Simulation summary

1. Mg2V3O8 (#12), (001)-plane biaxial strain: +1.5%: HSE06 longest center-to-vertex distance in the V coordination polyhedron 2.172 angstrom, strain component in the direction normal to (001) -1.317 %
2. MoO3 (#63), (111) facet, top layer half a layer of O, then O and O: r2SCAN direction-averaged surface stress (tensile positive) -0.4 N/m
3. LaCrSe3 (Pnma), at 300 K: r2SCAN cubic anharmonicity of the forces at classical thermal amplitudes as a percentage of the harmonic term 16, percent 4-phonon contribution to τ⁻¹ of heat-carrying phonons 7, coherences' conductivity κ_C as a percentage of total lattice thermal conductivity 6
4. PrIrP (#109), (112) facet, top layer P, then Pr: r2SCAN work function φ 3.54 eV